First-principles data

Within r²SCAN+rVV10, PtZrIrS5 (space group Pm) is found to have a volume of the unit cell of 1568 Å³, a number of atoms in the cell of 80 and a volume per atom of 19.60 Å³.
Within DFT (PBE), gadolinium manganite (space group R-3c) (remark: not the ground state) is found to have a cell volume (hexagonal axes) of 347.0 Å³ and a number of atoms in the cell of 30.